Computed values

At the r2SCAN+rVV10 level, amorphous As28Ge21Te29Se22 (remark: a learned potential made the glass; this method failed its lab check; its conductivities tend to be low) shows a Allen-Feldman thermal conductivity (600 K) of 0.139 W/(m K).
According to r2SCAN shifted to the HSE06 gap, NaCaBe2(BO3)2F [Cc, No. 9] has an onset of direct absorption at 1 per μm of 7.50 eV, a calculated onset above band gap of 0.47 eV, an onset of direct absorption at 10 per μm of 8.57 eV, a direct absorption at 589 nm of 0.00 per μm and an efficiency of an ideal solar cell 0.5 μm thick by direct absorption of 0.0 %.
At the PBEsol+D3(BJ) level, ICl3 [P-1, No. 2] shows a calculated smallest direct gap of 1.770 eV.
At the r2SCAN+rVV10 with HSE06 band edges level, Fd-3m NdPt2(110) on Fm-3m K2SnCl6(110) (remark: this method failed a lab check: a barrier's change between two metals on one substrate; 4f levels left out) shows an electron barrier of 0.03 eV and a hole barrier of 3.67 eV.